First-principles data

Formula & Space group & Functional & Result \\
\hline
Ba$_2$Y$_2$O$_5$ (barium yttrium oxide) & C2/m & hybrid DFT (HSE06) & volume of the conventional unit cell (18 atoms) 310.7 Å³; volume per atom 17.26 Å³ \\
Zr$_4$SiC$_2$P & P$\bar{6}$m2 & hybrid DFT (HSE06) & unit cell volume (8 atoms) 126.6 Å³; volume per atom 15.82 Å³ \\
LiNaMoO$_4$ (lithium sodium molybdenum oxide) & I$\bar{4}$ & SevenNet-0 (machine-learned potential) & volume of the conventional unit cell (Z = 2) 235.2 Å³; volume per atom 16.80 Å³ \\
CuMgAlSe$_3$ (copper magnesium aluminum selenide) & Cm & SevenNet-l3i5 (machine-learned potential) & volume of the conventional unit cell 285.7 Å³; number of formula units Z 2; volume per atom 23.81 Å³ \\
GaAl$_4$Sb$_5$ (gallium aluminum antimonide) & R3m & r2SCAN+rVV10 & cell volume V (hexagonal axes, 30 atoms) 871.5 Å³ \\
GeSiO4 & P21 & PET-MAD-S 1.6 (machine-learned potential) & volume of the conventional unit cell 174.1 Å³; number of formula units Z 2 \\
Ra$_2$Cu$_2$CmNbO$_8$ & P4/mmm & DFT (r2SCAN) & unit cell volume (14 atoms) 194.6 Å³; volume per atom 13.90 Å³ \\
La2O2Te & P-3m1 & DFT (r2SCAN) & unit cell volume (5 atoms) 113.2 Å³ \\
Pb$_3$ZrTi$_2$O$_9$ (lead zirconium titanium oxide) & P4mm & MACE-MPA-0 (machine-learned potential) & volume of the conventional unit cell 221.0 Å³; number of formula units Z 1 \\
intermetallic YbIn & Pm$\bar{3}$m & rVV10 & volume of the conventional unit cell (Z = 1) 54.88 Å³ \\
C$_{10}$H$_8$N$_2$S$_2$ & P2$_1$/c & rVV10 & volume of the unit cell (44 atoms) 463.0 Å³ \\
intermetallic WGa$_{12}$Al$_6$ & R$\bar{3}$ & DFT (r2SCAN) & unit cell volume (hexagonal axes, Z = 3) 1007 Å³ \\